Computed values

formula  symmetry  theory  calculated band gap [eV]
PtWSe4  C2/m  r²SCAN+rVV10  0.00